Simulation summary

Calculations on tetragonal CaCuAgGe₂ (I-4m2) with r2SCAN yield an E_above_hull of 45 meV atom⁻¹, a cohesive energy of the solid of 3.65 eV/atom, a density of states at the Fermi level of 0.29 per eV per atom, a bare electronic specific heat coefficient γ of 3.40 mJ/(mol K²) and a mass per unit volume of 6.28 g cm⁻³.
With r2SCAN, we obtain for Ti5Pd6Al (Cmmm) an E_above_hull of 24 meV atom⁻¹, a cohesive energy of the solid of 4.90 eV/atom, a density of states at the Fermi level of 0.77 per eV per atom, a bare electronic specific heat coefficient γ of 21.8 mJ/(mol K²) and a mass per unit volume of 8.19 g cm⁻³.
Calculations on rock-salt TiN (Fm-3m) with PBEsol+DMFT yield a γ of 2.328 mJ/(mol K²). Experimentally, TiN (Fm-3m) has a Sommerfeld coefficient of 3.3 mJ/(mol K²) (B1, low-temperature specific heat).
With PET-MAD, harmonic, at constant volume, on a structure that the potential relaxed and DFT didn't, we obtain for monoclinic CoSc₂VN₄ (P2₁/c) a harmonic heat capacity at 298 K by a learned potential of 148.0 J/(mol K).
Calculations on monoclinic LaNi₂In₂ (C2/m) with r2SCAN yield an E_above_hull of 0.0 meV atom⁻¹, a cohesive energy of the solid of 4.06 eV/atom, a density of states at the Fermi level of 0.56 per eV per atom, a bare electronic specific heat coefficient γ of 6.60 mJ/(mol K²) and a mass per unit volume of 7.86 g cm⁻³.
With PBEsol+DMFT, we obtain for Ni4Au5 (I4/mmm) (on the lattice of Pd4Au5) a γ of 69.480 mJ/(mol K²).
With r2SCAN, we obtain for cubic NaPb₃ (Pm-3m) an E_above_hull of 0.0 meV atom⁻¹, a cohesive energy of the solid of 2.54 eV/atom, a density of states at the Fermi level of 0.63 per eV per atom, a bare electronic specific heat coefficient γ of 5.88 mJ/(mol K²), a mass per unit volume of 9.13 g cm⁻³ and a SOC-corrected formation energy of -0.182 eV/atom.
Calculations on hexagonal Hf₆RhSn₂ (P-62m) with PBEsol+DMFT yield a γ of 15.831 mJ/(mol K²).
With r2SCAN, we obtain for trigonal InGeO₃ (P-31m) a Cv(50 K) of 14.5 J/(mol K), a Cv(100 K) of 39.5 J/(mol K), a Cv(200 K) of 76.0 J/(mol K), a Cv(298 K) of 95.0 J/(mol K), a Cv(600 K) of 115.5 J/(mol K) and a Cv(1000 K) of 121.0 J/(mol K).
With PBEsol+DMFT, we obtain for rhombohedral TiCo₃ (R-3m) a γ of 24.972 mJ/(mol K²).
With r2SCAN, we obtain for monoclinic NaAsS₂ (P2₁/c) a Cv(50 K) of 29.2 J/(mol K), a Cv(100 K) of 59.2 J/(mol K), a Cv(200 K) of 84.0 J/(mol K), a Cv(298 K) of 92.0 J/(mol K), a Cv(600 K) of 97.6 J/(mol K) and a Cv(1000 K) of 99.2 J/(mol K).
Calculations on Ba2Ni2Pd2Sb3 (I-4m2) with PBEsol+DMFT (remark: doubtful: differences from other cells or methods may come from unequal k-meshes, smearings or other settings) yield a γ of 19.071 mJ/(mol K²).
With PBEsol+DMFT, we obtain for TaTiCo4Al2 (P4/mmm) a γ of 43.672 mJ/(mol K²).
With r2SCAN, we obtain for orthorhombic Ba₄Au₃Ge (Pmm2) an E_above_hull of 49 meV atom⁻¹, a cohesive energy of the solid of 3.51 eV/atom, a density of states at the Fermi level of 0.60 per eV per atom, a bare electronic specific heat coefficient γ of 11.36 mJ/(mol K²), a mass per unit volume of 7.48 g cm⁻³ and a SOC-corrected formation energy of -0.720 eV/atom.
Calculations on orthorhombic Y₂ScPdGa₃Ge₂ (Amm2) with r2SCAN yield an E_above_hull of 20 meV atom⁻¹, a cohesive energy of the solid of 4.44 eV/atom, a density of states at the Fermi level of 0.41 per eV per atom, a bare electronic specific heat coefficient γ of 8.82 mJ/(mol K²) and a mass per unit volume of 6.61 g cm⁻³.
Calculations on Mg5Pt6Zn (Immm) with r2SCAN yield an E_above_hull of 28 meV atom⁻¹, a cohesive energy of the solid of 4.52 eV/atom, a density of states at the Fermi level of 0.28 per eV per atom, a bare electronic specific heat coefficient γ of 7.9 mJ/(mol K²), a mass per unit volume of 12.35 g cm⁻³ and a SOC-corrected formation energy of -0.799 eV/atom.